Computed values

DFT-HSE06 gives hexagonal Br2EuF (space group P6_3/mmc) a calculated minimum direct band gap of 1.00 eV.

r²SCAN+rVV10 predicts that rhombohedral ordered RaTe0.5S0.5 (space group R-3m) has a calculated minimum direct band gap of 2.34 eV and a calculated Eg^SOC of 1.89 eV.

r²SCAN+rVV10 gives rhombohedral S12Sm6U (space group R-3) (remark: 4f levels left out) a calculated minimum direct band gap of 0.89 eV, a calculated Eg^SOC of 0.70 eV and a calculated spin-orbit-corrected direct band-gap energy of 0.72 eV.

r²SCAN+rVV10 predicts that monoclinic Pd(SO4)2·2H2O (space group P2_1/c) has a calculated minimum direct band gap of 1.94 eV.